DFT results

Compound & Symmetry & Functional & Net moment [μB per atom] \\
\hline
Li$_{2}$MgF$_{4}$ & R-3m, rhombohedral & rev-vdW-DF2 & 0.00 \\